Simulation summary

Compound & Space group & Case & Functional & Remark & Result \\
\hline
Sr3TeSe2 & P-3m1 & at 600 K & r²SCAN+rVV10 & - & lattice thermal conductivity (a) 3.6 W/(m K); lattice thermal conductivity (b) 3.6 W/(m K); lattice thermal conductivity (c) 3.7 W/(m K) \\
Cs3VO(CO3)(O2)2 & Cm & at 300 K & DFT-r2SCAN & - & lattice thermal conductivity 0.61 W/(m K); isotopically pure lattice thermal conductivity 0.61 W/(m K); lattice thermal diffusivity 0.38 mm²/s; isochoric heat capacity 1.61 MJ/(m³ K) \\
RbK3Au2As2 & Pm, No. 6 & at 300 K & r²SCAN+rVV10 & - & lattice thermal conductivity (a) 0.98 W/(m K); lattice thermal conductivity (b) 0.82 W/(m K); lattice thermal conductivity (c) 1.0 W/(m K) \\
HgCd2S3 & Cmc21, No. 36 & at 300 K & r²SCAN+rVV10 & - & lattice thermal conductivity (a) 1.3 W/(m K); lattice thermal conductivity (b) 1.2 W/(m K); lattice thermal conductivity (c) 1.5 W/(m K) \\
MnSe2O5 & Pbcn, No. 60 & at 300 K & r²SCAN+U & - & lattice thermal conductivity 1.7 W/(m K); isotopically pure lattice thermal conductivity 1.7 W/(m K); lattice thermal conductivity in 100 nm grains 1.4 W/(m K); lattice thermal diffusivity 0.77 mm²/s; isochoric heat capacity 2.24 MJ/(m³ K); heat capacity weighted anharmonic linewidth percent of frequency 3.5 \\
K4CuAgAs2 & C2/m, No. 12 & at 300 K & r²SCAN+rVV10 & - & lattice thermal conductivity (a) 1.4 W/(m K); lattice thermal conductivity (b) 1.4 W/(m K); lattice thermal conductivity (c) 1.5 W/(m K) \\
CsNaHfO3 & Cmcm, No. 63 & at 600 K & DFT-r2SCAN & - & lattice thermal conductivity (a) 1.8 W/(m K); lattice thermal conductivity (b) 1.2 W/(m K); lattice thermal conductivity (c) 3.1 W/(m K) \\
P2Se & P21/m, No. 11 & at 600 K & r²SCAN+rVV10 & - & lattice thermal conductivity 4.1 W/(m K); isotopically pure lattice thermal conductivity 4.2 W/(m K); lattice thermal conductivity in 100 nm grains 3.2 W/(m K); lattice thermal diffusivity 2.2 mm²/s; isochoric heat capacity 1.88 MJ/(m³ K); heat capacity weighted anharmonic linewidth percent of frequency 2.1 \\
ilmenite-type lithium metaarsenate & - & at 300 K & DFT-r2SCAN & - & lattice thermal conductivity 21 W/(m K); isotopically pure lattice thermal conductivity 22 W/(m K); lattice thermal conductivity in 100 nm grains 13 W/(m K); lattice thermal diffusivity 7.2 mm²/s; isochoric heat capacity 3.00 MJ/(m³ K); heat capacity weighted anharmonic linewidth percent of frequency 1.5 \\
ZnGaAlSe4 & I-4, No. 82 & at 300 K & DFT-r2SCAN & - & lattice thermal conductivity (a) 7.6 W/(m K); lattice thermal conductivity (b) 7.6 W/(m K); lattice thermal conductivity (c) 11 W/(m K) \\
Al2WO6 & P42/mnm, No. 136 & at 300 K & DFT-r2SCAN & - & lattice thermal conductivity (a) 15 W/(m K); lattice thermal conductivity (b) 15 W/(m K); lattice thermal conductivity (c) 12 W/(m K) \\
Ca3Se2S & Immm, No. 71 & at 300 K & r²SCAN+rVV10 & - & lattice thermal conductivity (a) 11 W/(m K); lattice thermal conductivity (b) 13 W/(m K); lattice thermal conductivity (c) 9.9 W/(m K) \\
Sb3O4Cl & P2/c, No. 13 & at 300 K & DFT-r2SCAN & - & lattice thermal conductivity (a) 0.89 W/(m K); lattice thermal conductivity (b) 0.88 W/(m K); lattice thermal conductivity (c) 1.9 W/(m K) \\
BaGa2SiSe6 & P1, No. 1 & at 300 K & r²SCAN+rVV10 & - & lattice thermal conductivity 0.90 W/(m K); isotopically pure lattice thermal conductivity 0.93 W/(m K); lattice thermal conductivity in 100 nm grains 0.73 W/(m K); lattice thermal diffusivity 0.61 mm²/s; isochoric heat capacity 1.47 MJ/(m³ K); heat capacity weighted anharmonic linewidth percent of frequency 2.0 \\
Ca2MgBiSb & Cmc21, No. 36 & at 300 K & r²SCAN+rVV10 & - & lattice thermal conductivity (a) 1.6 W/(m K); lattice thermal conductivity (b) 0.99 W/(m K); lattice thermal conductivity (c) 0.88 W/(m K) \\
MgPTe3 & C2/m, No. 12 & at 600 K & r²SCAN+rVV10 & - & lattice thermal conductivity 1.1 W/(m K); isotopically pure lattice thermal conductivity 1.1 W/(m K); lattice thermal conductivity in 100 nm grains 0.86 W/(m K); lattice thermal diffusivity 0.82 mm²/s; isochoric heat capacity 1.33 MJ/(m³ K); heat capacity weighted anharmonic linewidth percent of frequency 6.4 \\
Sr2GeAsN & P21/m, No. 11 & at 300 K & DFT-r2SCAN & - & lattice thermal conductivity (a) 2.3 W/(m K); lattice thermal conductivity (b) 3.1 W/(m K); lattice thermal conductivity (c) 2.2 W/(m K) \\
calcium magnesium orthosilicate olivine & - & at 600 K & DFT-r2SCAN & - & lattice thermal conductivity 3.6 W/(m K); isotopically pure lattice thermal conductivity 3.6 W/(m K); lattice thermal conductivity in 100 nm grains 3.1 W/(m K); lattice thermal diffusivity 1.2 mm²/s; isochoric heat capacity 3.05 MJ/(m³ K); heat capacity weighted anharmonic linewidth percent of frequency 3.5 \\
sigma-Nb2Al & - & at 600 K & DFT-r2SCAN & metallic, and in good metals electrons carry most of the heat; the lattice part leaves out scattering by electrons, so may be too high & lattice thermal conductivity (a) 7.5 W/(m K); lattice thermal conductivity (b) 7.5 W/(m K); lattice thermal conductivity (c) 10 W/(m K) \\
Sr4SbNTe & Cmcm, No. 63 & at 600 K & r²SCAN+rVV10 & - & lattice thermal conductivity 1.0 W/(m K); isotopically pure lattice thermal conductivity 1.0 W/(m K); lattice thermal conductivity in 100 nm grains 0.86 W/(m K); lattice thermal diffusivity 0.77 mm²/s; isochoric heat capacity 1.32 MJ/(m³ K); heat capacity weighted anharmonic linewidth percent of frequency 6.8 \\
WMo3Te4S4 & P-6m2, No. 187 & at 300 K & r²SCAN+rVV10 & metallic, and in good metals electrons carry most of the heat; the lattice part leaves out scattering by electrons, so may be too high & lattice thermal conductivity 35 W/(m K); isotopically pure lattice thermal conductivity 41 W/(m K); lattice thermal conductivity in 100 nm grains 15 W/(m K); lattice thermal diffusivity 20 mm²/s; isochoric heat capacity 1.74 MJ/(m³ K); heat capacity weighted anharmonic linewidth percent of frequency 0.35 \\
Be2GeSiP4 & I-4, No. 82 & at 600 K & DFT-r2SCAN & - & lattice thermal conductivity (a) 34 W/(m K); lattice thermal conductivity (b) 34 W/(m K); lattice thermal conductivity (c) 32 W/(m K) \\
yttrium oxide fluoride & Pnma, No. 62 & at 600 K & DFT-r2SCAN & - & lattice thermal conductivity (a) 2.6 W/(m K); lattice thermal conductivity (b) 4.9 W/(m K); lattice thermal conductivity (c) 4.9 W/(m K) \\
Cs3Lu2Cl9 & R-3c, No. 167 & at 300 K & r²SCAN+rVV10 & - & lattice thermal conductivity 0.45 W/(m K); isotopically pure lattice thermal conductivity 0.46 W/(m K); lattice thermal conductivity in 100 nm grains 0.40 W/(m K); lattice thermal diffusivity 0.35 mm²/s; isochoric heat capacity 1.30 MJ/(m³ K); heat capacity weighted anharmonic linewidth percent of frequency 5.6 \\
LaAcO2Te & I4mm, No. 107 & at 300 K & DFT-r2SCAN & - & lattice thermal conductivity (a) 8.3 W/(m K); lattice thermal conductivity (b) 8.3 W/(m K); lattice thermal conductivity (c) 3.1 W/(m K) \\
Sr6P3N & R-3, No. 148 & at 600 K & r²SCAN+rVV10 & - & lattice thermal conductivity (a) 1.3 W/(m K); lattice thermal conductivity (b) 1.3 W/(m K); lattice thermal conductivity (c) 1.3 W/(m K) \\
ScH2Br & R-3m, No. 166 & at 300 K & r²SCAN+rVV10 & - & lattice thermal conductivity (a) 9.5 W/(m K); lattice thermal conductivity (b) 9.5 W/(m K); lattice thermal conductivity (c) 1.7 W/(m K) \\
Ba3LaIrO6 & R-3c, No. 167 & at 600 K & DFT-r2SCAN & - & lattice thermal conductivity (a) 1.9 W/(m K); lattice thermal conductivity (b) 1.9 W/(m K); lattice thermal conductivity (c) 2.8 W/(m K) \\
FeTh2S5 & C2/c, No. 15 & at 600 K & DFT-r2SCAN & - & lattice thermal conductivity (a) 1.1 W/(m K); lattice thermal conductivity (b) 0.93 W/(m K); lattice thermal conductivity (c) 1.2 W/(m K) \\
MgPdTeO6 & P-31c, No. 163 & at 300 K & DFT-r2SCAN & - & lattice thermal conductivity 17 W/(m K); isotopically pure lattice thermal conductivity 17 W/(m K); lattice thermal conductivity in 100 nm grains 9.7 W/(m K); lattice thermal diffusivity 6.3 mm²/s; isochoric heat capacity 2.64 MJ/(m³ K); heat capacity weighted anharmonic linewidth percent of frequency 0.91 \\
AlB2-type yttrium disilicide & - & at 300 K & DFT-r2SCAN & metallic, and in good metals electrons carry most of the heat; the lattice part leaves out scattering by electrons, so may be too high & lattice thermal conductivity 3.1 W/(m K); isotopically pure lattice thermal conductivity 3.1 W/(m K); lattice thermal conductivity in 100 nm grains 2.8 W/(m K); lattice thermal diffusivity 1.6 mm²/s; isochoric heat capacity 1.96 MJ/(m³ K); heat capacity weighted anharmonic linewidth percent of frequency 5.3 \\
Li2Mg2Si4O11 & P-1, No. 2 & at 300 K & DFT-r2SCAN & - & lattice thermal conductivity 2.3 W/(m K); isotopically pure lattice thermal conductivity 2.3 W/(m K); lattice thermal conductivity in 100 nm grains 1.9 W/(m K); lattice thermal diffusivity 0.90 mm²/s; isochoric heat capacity 2.52 MJ/(m³ K); heat capacity weighted anharmonic linewidth percent of frequency 7.8 \\